N$_2$O$_{11}$Zr$_7$ (#1) by r²SCAN -> bulk elastic modulus 205 GPa